crystal; space group; functional; result
lanthanum zinc titanate (La2ZnTiO6); P2_1/c, No. 14; hybrid DFT (HSE06); "volume of the conventional unit cell 246.6 Å³; number of formula units Z 2"
ScV3Ir12; Im-3m; SOGGA; "volume of the conventional unit cell 442.6 Å³; number of atoms in the cell 32"